{"compound": "Bi8Se3", "space_group": "R-3m, #166", "method": "r2SCAN+rVV10", "unit cell volume (hexagonal axes) [Å³]": 1072, "number of atoms in the cell": 33}
{"compound": "AgPN2", "space_group": "I-42d, #122", "method": "r2SCAN+rVV10", "cell volume V (Z = 4) [Å³]": 175.0}
{"compound": "Ti2SrTl2O6", "space_group": "I4/mmm, #139", "method": "PBEsol", "cell volume V (22 atoms) [Å³]": 336.6}
{"compound": "TiThGeO6", "space_group": "Cm, #8", "method": "r2SCAN", "volume of the conventional unit cell [Å³]": 228.2, "number of atoms in the cell": 18}
{"compound": "Sn2ScLa3Sr2O12", "space_group": "R3, #146", "method": "HSE06", "unit cell volume (hexagonal axes) [Å³]": 880.6, "number of formula units Z": 3}
{"compound": "NiCoZr4", "space_group": "I422, #97", "method": "mBEEF", "volume of the unit cell [Å³]": 215.2, "number of atoms in the cell": 12, "volume per atom [Å³]": 17.94}
{"compound": "Ta3Ca4KS12", "space_group": "I-42d, #122", "method": "r2SCAN", "conventional cell volume (80 atoms) [Å³]": 2199}
{"compound": "Pb2Pt", "space_group": "Fm-3m, #225", "method": "optB86b-vdW", "unit cell volume (12 atoms) [Å³]": 310.3}
{"compound": "TaTi3C2", "space_group": "R-3m, #166", "method": "r2SCAN", "volume of the conventional unit cell (hexagonal axes) [Å³]": 481.3, "number of atoms in the cell": 36}
{"compound": "Tl2CO3·H2O", "space_group": "P1, #1", "method": "r2SCAN", "unit cell volume [Å³]": 139.0, "number of atoms in the cell": 9}
{"compound": "TiPd12Cu3", "space_group": "P4/mmm", "method": "r2SCAN", "unit cell volume (16 atoms) [Å³]": 229.0}
{"compound": "sodium bismuth fluoride (NaBiF4)", "space_group": "R-3m, #166", "method": "r2SCAN", "volume of the conventional unit cell (hexagonal axes) [Å³]": 266.8, "number of formula units Z": 3}
{"compound": "NiPd5", "space_group": "P-3m1, #164", "method": "MEAM (force field)", "unit cell volume [Å³]": 85.32, "number of atoms in the cell": 6}
{"compound": "niobium pentachloride (NbCl5)", "space_group": "P21/c, #14", "method": "PBE+D3(BJ)", "unit cell volume (Z = 4) [Å³]": 710.8, "volume per atom [Å³]": 29.62}
{"compound": "CdZn3Ca3", "space_group": "Imm2, #44", "method": "r2SCAN", "unit-cell volume [Å³]": 354.6, "number of formula units Z": 2}
{"compound": "Ag2ClF", "space_group": "P4/mmm, #123", "method": "PBEsol", "volume of the unit cell (4 atoms) [Å³]": 69.50, "volume per atom [Å³]": 17.38}
{"compound": "germanium dioxide (GeO2)", "space_group": "P63/mmc, #194", "method": "rigid-ion Morse (force field)", "unit cell volume [Å³]": 249.6, "number of formula units Z": 4, "volume per atom [Å³]": 20.80}
{"compound": "Fe3Br5F2", "space_group": "P2/m", "method": "r2SCAN+U+rVV10", "conventional cell volume [Å³]": 470.8, "number of formula units Z": 2}
{"compound": "ordered Ga0.5Al0.5As", "space_group": "Pmn21, #31", "method": "LDA", "volume of the unit cell [Å³]": 178.1, "number of atoms in the cell": 8, "volume per atom [Å³]": 22.26}
{"compound": "KScSnS4", "space_group": "C2/m", "method": "HSEsol", "unit cell volume (84 atoms) [Å³]": 2155, "volume per atom [Å³]": 25.66}
{"compound": "AgMn3B4O12", "space_group": "R32, #155", "method": "r2SCAN+U", "volume of the conventional unit cell (hexagonal axes, Z = 3) [Å³]": 576.0}
{"compound": "Ti4SbN2S", "space_group": "P-6m2", "method": "LDA", "unit cell volume [Å³]": 101.3, "number of atoms in the cell": 8, "volume per atom [Å³]": 12.66}
{"compound": "RbCsSe", "space_group": "I4/m, #87", "method": "r2SCAN+rVV10", "conventional cell volume [Å³]": 1044, "number of formula units Z": 8, "volume per atom [Å³]": 43.52}
{"compound": "MoMnBa2O6", "space_group": "P4/mmm, #123", "method": "MACE-MPA-0 (machine-learned potential)", "cell volume V [Å³]": 142.7, "number of atoms in the cell": 10}
{"compound": "Ni5PdFe4", "space_group": "Pmmm, #47", "method": "r2SCAN", "unit-cell volume [Å³]": 115.5, "number of atoms in the cell": 10}
{"compound": "IrHfPtO6", "space_group": "Pmn21, #31", "method": "r2SCAN", "unit cell volume [Å³]": 835.2, "number of atoms in the cell": 72}
{"compound": "SnMg3O", "space_group": "Pm-3m, #221", "method": "MACE-MPA-0 (machine-learned potential)", "volume of the conventional unit cell [Å³]": 81.71, "number of formula units Z": 1}
{"compound": "Cs3OI", "space_group": "Pm-3m", "method": "LDA", "unit cell volume (5 atoms) [Å³]": 181.1}
{"compound": "zirconium diselenide (ZrSe2)", "space_group": "P-3m1, #164", "method": "GFN1-xTB (tight binding)", "remark": "doubtful: it relaxed to a cell whose proportions differ from the given one's by over 8%", "unit-cell volume [Å³]": 73.26, "number of atoms in the cell": 3}
{"compound": "Cs2CaVCl6", "space_group": "Fm-3m", "method": "r2SCAN+U+rVV10", "volume of the unit cell [Å³]": 1118, "number of formula units Z": 4, "volume per atom [Å³]": 27.94}
{"compound": "Na4SeS", "space_group": "P4/mmm", "method": "r2SCAN", "volume of the conventional unit cell [Å³]": 145.5, "number of formula units Z": 1}
{"compound": "VMn2O5", "space_group": "P-1, #2", "method": "r2SCAN+U", "unit-cell volume (Z = 2) [Å³]": 170.4}